Cs₂CdTcBr₆ [Fm-3m, #225] / r2SCAN / unit cell volume (40 atoms): 1363 Å³
Cu₂Cr₃SnS₈ [R-3m, #166] / r2SCAN / unit cell volume (hexagonal axes): 755.6 Å³ / number of formula units Z: 3
Ti₆CN [P-31c, #163] / r2SCAN / conventional cell volume (16 atoms): 225.6 Å³
La5YS8 [I-4] / r2SCAN+rVV10 / conventional cell volume: 647.6 Å³ / number of atoms in the cell: 28
MgCdGe₂P₄ [I-4, #82] / PBEsol / unit cell volume: 352.2 Å³ / number of atoms in the cell: 16
Na2ScCrO4 [P2/m] / MACE-MPA-0 (machine-learned potential) / conventional cell volume (8 atoms): 91.70 Å³
NdSb [Fm-3m] / r2SCAN+rVV10 / cell volume V: 258.4 Å³ / number of formula units Z: 4
ThGa₂B₂ [I4/mmm, #139] / r2SCAN / unit cell volume: 147.6 Å³ / number of atoms in the cell: 10 / volume per atom: 14.76 Å³